Simulation summary

We ran SCAN+rVV10 on KH2I (P2_1/m) and found that its reciprocal of the direction-averaged inverse hole effective mass is 1.388 m_e.
When Rb2CsBr3 (P-3m1) is calculated with DD-r2SCANH, the theoretical minimum direct band gap is 7.306 eV.
We ran r2SCAN meta-GGA on Sn3Au8Sr3 (Pnnm) and found that its density of states at the Fermi level with spin-orbit coupling is 0.30 per eV per atom.
We ran r2SCAN meta-GGA on RhIr2V (P4/mmm) (+2% equibiaxial strain in (110)) and found that its N(E) within ~0.2 eV of E_F is 0.511 states/eV per atom, its mean carrier speed at the Fermi energy is 5.060 10⁵ m/s, its total energy per atom referenced to zero strain is 23.24 meV per atom and its mean in-plane stress (negative in compression) is 13.04 GPa.
We ran DFT (PBEsol) on wolframite TaInO4(0 0 1) (t_film = 7.8 Å) and found that its surface energy is 1.48 J/m2.
We ran r2SCAN meta-GGA on Y3O4 (R-3m) and found that its enthalpy of formation is -3.50 eV per atom.
We ran r2SCAN meta-GGA on MgRhTeO6 (P-31c) and found that its electric field gradient V_zz at Te is 5.69 ×10²¹ V/m², its η of the EFG at Te is 0.00, its electric field gradient V_zz at O is -11.1 ×10²¹ V/m², its η of the EFG at O is 0.59, its modulus of the oxygen nuclear quadrupole coupling e²Qq/h is 6.86 MHz and its highest zero-field quadrupole resonance frequency of the O nuclei is 1.94 MHz.
We ran HSE06 + SOC on Sb2SiTe4 (R-3m) and found that its Seebeck coefficient S_c of the undoped material at 300 K is 134 μV/K and its Seebeck coefficient S_c of the undoped material at 600 K is 254 μV/K.
We ran r2SCAN+rVV10 with HSE06 band edges on a film of Ca3WO6(001) on CuGaS2(101) and found that its valence band lineup (Ca3WO6 measured from CuGaS2) is -2.64 eV and its conduction band lineup (Ca3WO6 measured from CuGaS2) is -0.200 eV.
We ran r2SCAN meta-GGA on the Nb-P pair (Nb_Mo–P_S) in 2H-MoS2 (P6_3/mmc) and found that its E_bind for (Nb_Mo–P_S)[2-] from Nb_Mo[-] + P_S[-] (energy released on pairing) is -0.69 eV.
We ran r2SCAN meta-GGA on KPtAtO6 (P312) and found that its energy above the hull (EAH) is 77 meV per atom, its mass per unit volume is 6.06 g cm⁻³ and its ΔE_f with SOC is -0.619 eV per atom.
When C16H16N2Te4 (P-1) is calculated with rVV10, the enthalpy of formation is 0.07 eV per atom.
When TaP2 (P-1) is calculated with SCAN+rVV10, the average volume per atom is 15.6 Å³/atom.
When Pd5Te7 (C2/m) is calculated with r2SCAN meta-GGA, the ρλ figure of merit along the worst transport axis is 29.1 ×10⁻¹⁶ Ω m².
We ran HSE12s on Co2Cu5 (C2/m) and found that its theoretical electronic band gap is 0.00 eV.
When ZnPd5Mg2Si2 (P4/mbm) is calculated with r2SCAN meta-GGA, the minimum Pd–Si interatomic distance is 2.39 Å, the minimum Pd–Zn interatomic distance is 2.66 Å and the minimum Mg–Si interatomic distance is 2.70 Å.